Computed values

When frankdicksonite (BaF₂) is calculated with DFT-PBEsol, the unit cell volume (12 atoms) is 234.2 Å³.
When CsCuSe (P63/mmc) is calculated with r2SCANh, the unit cell volume (6 atoms) is 170.7 Å³.
We ran vdW-DF-cx on monoclinic Tl₃LiO₂ (C2/m, no. 12) and found that its unit cell volume is 467.5 Å³ and its number of atoms in the cell is 24.
When orthorhombic Mo₃Hf₂Si₄ (Pnma, no. 62) is calculated with DFT-r2SCAN, the unit cell volume is 553.0 Å³ and the number of formula units Z is 4.
We ran DFT-PBEsol on rhombohedral RhSrF₆ (R3̄m, no. 166) and found that its unit cell volume (hexagonal axes, Z = 3) is 312.4 Å³ and its volume per atom is 13.02 Å³.
We ran HSE06+D3(BJ) on trigonal PoBiBr (P3m1, no. 156) and found that its unit cell volume (Z = 1) is 100.6 Å³ and its volume per atom is 33.53 Å³.
When rhombohedral V₄C₂N (R3̄m, no. 166) is calculated with DFT-r2SCAN, the unit cell volume (hexagonal axes, 21 atoms) is 203.1 Å³.
We ran PET-MAD-S 1.6+D3(BJ) (machine-learned potential) on trigonal TaBiCs₄Cl₁₂ (P3̄m1, no. 164) and found that its unit cell volume is 572.6 Å³ and its number of atoms in the cell is 18.
We ran r2SCAN+rVV10 on hexagonal NaAs₄O₆I (P6/mmm, no. 191) and found that its unit cell volume is 212.6 Å³ and its number of formula units Z is 1.
When monoclinic Ga₂Si₂O₇ (C2/m, no. 12) is calculated with optB88-vdW, the unit cell volume is 236.7 Å³, the number of formula units Z is 2 and the volume per atom is 10.76 Å³.
We ran DFT-HSE06 on SnGe7Pb4 (P3m1) and found that its unit cell volume is 355.7 Å³ and its number of atoms in the cell is 12.
When alpha-Al₂O₃ (R3̄c, no. 167) is calculated with PBE+D3(BJ), the unit cell volume (hexagonal axes) is 257.4 Å³ and the number of atoms in the cell is 30.
When triclinic Zn₂Ge₂PAs₃ (P1, no. 1) is calculated with DFT-PBEsol, the unit cell volume is 349.1 Å³, the number of formula units Z is 2 and the volume per atom is 21.82 Å³.
When rhombohedral GaCuAsBr (R3m, no. 160) is calculated with DFT-PBE, the unit cell volume (hexagonal axes) is 292.0 Å³, the number of formula units Z is 3 and the volume per atom is 24.33 Å³.
When monoclinic GeO₅S (C2/c, no. 15) is calculated with r2SCAN+D4, the unit cell volume (28 atoms) is 307.2 Å³.
When orthorhombic Cu₂Si (Cmcm, no. 63) is calculated with DFT-r2SCAN, the unit cell volume (Z = 4) is 142.9 Å³.
When rock-salt InN (Fm-3m) is calculated with DFT-PBEsol, the unit cell volume (Z = 4) is 100.5 Å³ and the volume per atom is 12.57 Å³.
When cubic PbNi₃ (Pm3̄m, no. 221) is calculated with DFT-PBEsol, the unit cell volume (Z = 1) is 52.72 Å³ and the volume per atom is 13.18 Å³.
When orthorhombic BaNa₂OS (Cmcm, no. 63) is calculated with DFT-r2SCAN, the unit cell volume is 414.6 Å³ and the number of formula units Z is 4.
We ran mBEEF on monoclinic Hg₂Ge₂P₃Sb (C2, no. 5) and found that its unit cell volume is 389.9 Å³ and its number of formula units Z is 2.
When monoclinic Sc₆Si₂Te₃Se (C2, no. 5) is calculated with PET-MAD-S 1.6 (machine-learned potential), the unit cell volume is 557.6 Å³, the number of formula units Z is 2 and the volume per atom is 23.23 Å³.
When WZ InAs is calculated with GFN1-xTB (tight binding), the unit cell volume is 112.5 Å³ and the number of atoms in the cell is 4.
When orthorhombic PbCu₂SrSe₄ (Ama2, no. 40) is calculated with DFT-PBE, the unit cell volume is 833.3 Å³ and the number of formula units Z is 4.
When Y2Ti4Ga3C3 (C2/c) is calculated with DFT-r2SCAN, the unit cell volume is 726.7 Å³ and the number of formula units Z is 4.